First-principles data

crystal & symmetry & theory & volume of the unit cell (Z = 1) [Å³] & volume per atom [Å³] \\
\hline
MgSnAs2 & P-4m2 & r²SCAN+rVV10 & 108.9 & 27.23 \\